Calculated properties

r²SCAN+rVV10 shifted to the HSE06 gap run on Sb2S3 (C2/m) finished: computed absorption threshold measured from the band-gap energy = 0.06 eV, E_onset (direct absorption, α = 10/μm) = 2.39 eV, 589 nm absorption coefficient due to k-conserving transitions = 4.2 per μm, η_max of an ideal 0.5 μm thick solar cell (direct transitions only) = 25.7 %
r²SCAN+rVV10 shifted to the HSE06 gap run on C10H17N3O6 (P-1) finished: computed absorption threshold measured from the band-gap energy = 0.09 eV, η_max of an ideal 0.5 μm thick solar cell (direct transitions only) = 19.9 %
r²SCAN shifted to the HSE06 gap run on Ca₂Fe₂N₃ (C2/m, no. 12) finished: computed absorption threshold measured from the band-gap energy = 0.19 eV, E_onset (direct absorption, α = 10/μm) = 1.74 eV, 589 nm absorption coefficient due to k-conserving transitions = 25 per μm, η_max of an ideal 0.5 μm thick solar cell (direct transitions only) = 25.8 %
r²SCAN+rVV10 shifted to the HSE06 gap run on CsK3Ag2Sb2 (Pm) finished: computed absorption threshold measured from the band-gap energy = 0.44 eV, E_onset (direct absorption, α = 10/μm) = 2.26 eV, 589 nm absorption coefficient due to k-conserving transitions = 2.9 per μm, η_max of an ideal 0.5 μm thick solar cell (direct transitions only) = 19.1 %
r²SCAN shifted to the HSE06 gap run on YCuTeS (R3̄m, no. 166) finished: computed absorption threshold measured from the band-gap energy = 0.42 eV, E_onset (direct absorption, α = 10/μm) = 2.58 eV, 589 nm absorption coefficient due to k-conserving transitions = 0.00 per μm, η_max of an ideal 0.5 μm thick solar cell (direct transitions only) = 13.0 %
r²SCAN shifted to the HSE06 gap+SOC run on La₂YAuTe₅ (Cmc2₁, no. 36) finished: computed absorption threshold measured from the band-gap energy = 0.35 eV, E_onset (direct absorption, α = 10/μm) = 1.41 eV, 589 nm absorption coefficient due to k-conserving transitions = 20 per μm, η_max of an ideal 0.5 μm thick solar cell (direct transitions only) = 9.3 %
r²SCAN shifted to the HSE06 gap+SOC run on AgBi₂S₃Cl (P2₁/m, no. 11) finished: computed absorption threshold measured from the band-gap energy = 0.23 eV, E_onset (direct absorption, α = 10/μm) = 1.97 eV, 589 nm absorption coefficient due to k-conserving transitions = 18 per μm, η_max of an ideal 0.5 μm thick solar cell (direct transitions only) = 25.5 %
r²SCAN+rVV10 shifted to the HSE06 gap run on Fr₂K₅O₂Cl₃ (I4/mmm, no. 139) finished: computed absorption threshold measured from the band-gap energy = 0.11 eV, E_onset (direct absorption, α = 10/μm) = 5.33 eV, 589 nm absorption coefficient due to k-conserving transitions = 0.00 per μm, η_max of an ideal 0.5 μm thick solar cell (direct transitions only) = 14.6 %
r²SCAN shifted to the HSE06 gap run on Rb3Bi2PaO9 (P-3m1) finished: computed absorption threshold measured from the band-gap energy = 0.05 eV, E_onset (direct absorption, α = 10/μm) = 2.33 eV, 589 nm absorption coefficient due to k-conserving transitions = 7.6 per μm, η_max of an ideal 0.5 μm thick solar cell (direct transitions only) = 28.8 %
r²SCAN+U shifted to the HSE06 gap run on CuV6O15 (P1) finished: computed absorption threshold measured from the band-gap energy = 0.00 eV, E_onset (direct absorption, α = 10/μm) = 1.39 eV, 589 nm absorption coefficient due to k-conserving transitions = 9.4 per μm, η_max of an ideal 0.5 μm thick solar cell (direct transitions only) = 27.2 %